Calculated properties

Ti₄BN₂ (space group Cmcm)
functional: DFT-r2SCAN
unit cell volume (28 atoms): 307.4 Å³

C₃NH₅Br (space group P1̄)
functional: r2SCAN+D3(BJ)
cell volume V (20 atoms): 210.3 Å³

ordered Cd₀.₅Zn₀.₅GeO₃ (space group R3)
functional: DFT-r2SCAN
unit cell volume (hexagonal axes, 30 atoms): 318.2 Å³
volume per atom: 10.61 Å³

Sc2CoCuSn2 (space group P3m1)
functional: DFT-PBEsol
volume of the conventional unit cell: 107.2 Å³
number of atoms in the cell: 6

InAl₃P₂As₂ (space group Amm2)
functional: DFT (LDA)
unit cell volume: 356.4 Å³
number of formula units Z: 2

NaLi₂MoF₆ (space group R3)
functional: r2SCAN+U
cell volume V (hexagonal axes): 343.5 Å³
number of atoms in the cell: 30
volume per atom: 11.45 Å³

CsTa₆Nb₁₂C₉O₆ (space group P3̄1m)
functional: DFT-r2SCAN
unit cell volume (34 atoms): 500.5 Å³
volume per atom: 14.72 Å³

GeSi₄C₄Sn (space group Imm2)
functional: PET-OMat-S (machine-learned potential)
unit cell volume: 266.2 Å³
number of formula units Z: 2
volume per atom: 13.31 Å³

In2NiF4 (space group I4/mmm)
functional: DFT-r2SCAN
remark: not the ground state
conventional cell volume (14 atoms): 231.8 Å³

Li3VO4 (space group P2/c)
functional: DFT-r2SCAN
unit cell volume: 133.7 Å³
number of atoms in the cell: 16
volume per atom: 8.354 Å³

Ba₃CrO₆ (space group Cmc2₁)
functional: r2SCAN+U
unit cell volume (Z = 4): 807.6 Å³

Hf₂Mn₃Ge₄ (space group Fmmm)
functional: DFT-PBEsol
volume of the unit cell: 531.7 Å³
number of atoms in the cell: 36

YGa₃ (space group P6₃/mmc)
functional: DFT-r2SCAN
volume of the unit cell: 153.4 Å³
number of formula units Z: 2

Li₁₃P₄N₁₀Br₃ (space group Fm3̄m)
functional: DFT-r2SCAN
cell volume (240 atoms): 2738 Å³
volume per atom: 11.41 Å³

VMoNi₈ (space group P4/m)
functional: DFT-HSE06
unit cell volume: 109.9 Å³
number of atoms in the cell: 10
volume per atom: 10.99 Å³

fluorite-type AuIn₂
functional: DFT-PBEsol
volume of the conventional unit cell: 280.3 Å³
number of atoms in the cell: 12

Rb₃Cs₃Cd₆AsP₅ (space group P31m)
functional: DFT-HSE06
volume of the conventional unit cell (18 atoms): 578.5 Å³

YRu₂ (space group Fd3̄m)
functional: DFT-r2SCAN
volume of the unit cell (24 atoms): 423.8 Å³

ordered Hf₀.₇₅Zr₀.₂₅Pd₂ (space group Immm)
functional: PET-MAD-S 1.6 (machine-learned potential)
conventional cell volume (24 atoms): 404.5 Å³

Cd(H2PO2)2 (space group C2/c)
functional: r2SCAN+rVV10
unit cell volume (44 atoms): 514.8 Å³

SrHgGa₂Cl₈ (space group R3̄)
functional: r2SCAN+rVV10
volume of the conventional unit cell (hexagonal axes, Z = 3): 1020 Å³

CsCl-type YCd
functional: DFT-r2SCAN
cell volume V (2 atoms): 52.19 Å³

magnesium silicon nitride (space group R3m)
functional: DFT-PBEsol
volume of the conventional unit cell (hexagonal axes, Z = 3): 130.2 Å³

Sc₆O (space group P3̄1m)
functional: DFT-PBEsol
unit-cell volume (Z = 1): 141.0 Å³

CaO₄ (space group P2/m)
functional: r2SCAN+D3(BJ)
volume of the conventional unit cell: 62.49 Å³
number of atoms in the cell: 5

SmLa₂O₄Cl (space group P4/mmm)
functional: DFT-PBEsol
unit cell volume (8 atoms): 145.0 Å³
volume per atom: 18.12 Å³

pentaniobium trisilicide (space group I4/mcm)
functional: DFT-r2SCAN
volume of the conventional unit cell: 515.2 Å³
number of formula units Z: 4
volume per atom: 16.10 Å³

Sn3PbS3Se (space group Cm)
functional: PET-OMat-S (machine-learned potential)
cell volume: 423.2 Å³
number of atoms in the cell: 16

RhInSn (space group F4̄3m)
functional: DFT-r2SCAN
volume of the unit cell (12 atoms): 252.1 Å³
volume per atom: 21.01 Å³

vanadium tetraphosphide (space group C2/c)
functional: PET-MAD-S 1.6 (machine-learned potential)
unit cell volume (20 atoms): 313.8 Å³
volume per atom: 15.69 Å³

CrOsO₄ (space group I4₁md)
functional: r2SCAN+U
unit cell volume (Z = 4): 250.1 Å³
volume per atom: 10.42 Å³

HfBr2F (space group C2/m)
functional: r2SCAN+rVV10
cell volume: 395.8 Å³
number of formula units Z: 4